r2SCAN+U+rVV10 gives CuLiO₂ (space group R3̄m, No. 166) a highest magnetic moment on any atom of 0.99 μB, a μ_0M of 0.00 T and an energy advantage of parallel spin alignment over the best alternative arrangement of -12 meV per magnetic atom.
DFT-r2SCAN gives Co₂Li₃N₆YZr₂ (space group Cm, No. 8) a highest magnetic moment on any atom of 2.11 μB, a μ_0M of 0.00 T and an energy advantage of parallel spin alignment over the best alternative arrangement of -65 meV per magnetic atom.